First-principles data

hexagonal Al3RhTa2 (P6_3/mmc)
functional: HSEsol+SOC
unit cell volume: 178.8 Å³
number of formula units Z: 2

hcp Ag (P6_3/mmc)
functional: PET-OMat-S (machine-learned potential)
unit cell volume: 35.70 Å³
number of atoms in the cell: 2

SrY2O4 (Pnma)
functional: DFT-r2SCAN
unit cell volume (28 atoms): 409.4 Å³
volume per atom: 14.62 Å³

tetragonal Ta2W2Si7Ge (I4mm)
functional: DFT-r2SCAN
cell volume: 338.8 Å³
number of atoms in the cell: 24

cubic Sc2SrSe4 (Fd-3m)
functional: DFT-r2SCAN
unit cell volume (Z = 8): 1621 Å³

monoclinic ScAsO4 (P2_1/c)
functional: SevenNet-l3i5 (machine-learned potential)
conventional cell volume: 129.0 Å³
number of atoms in the cell: 12

Ta2N (P-31m)
functional: DFT-PBE
volume of the unit cell (Z = 3): 121.2 Å³

monoclinic PuCa2KBr8 (P2/m)
functional: r2SCAN+rVV10
unit cell volume: 411.5 Å³
number of formula units Z: 1
volume per atom: 34.29 Å³

InSi23 (Pm-3n)
functional: DFT-r2SCAN
unit cell volume (Z = 2): 1064 Å³

triclinic MgSb2O10P2 (P1)
functional: DFT-r2SCAN
volume of the unit cell: 209.8 Å³
number of atoms in the cell: 15

orthorhombic GeSi2C3 (Cmc2_1)
functional: r2SCAN+rVV10
unit cell volume (24 atoms): 259.2 Å³
volume per atom: 10.80 Å³

orthorhombic AlGaB2P4 (Amm2)
functional: DFT-HSE06
cell volume V: 251.3 Å³
number of formula units Z: 2

tetragonal AuCs5S2Se (P4/mmm)
functional: DFT-r2SCAN
unit cell volume (Z = 1): 472.6 Å³

Cs-I
functional: MS2
cell volume V (2 atoms): 240.2 Å³

Pt (Fm-3m)
functional: DFT (LDA)
volume of the conventional unit cell: 59.10 Å³
number of atoms in the cell: 4
volume per atom: 14.77 Å³

Y3InN (Pm-3m)
functional: DFT-HSE06
unit cell volume: 110.7 Å³
number of formula units Z: 1
volume per atom: 22.14 Å³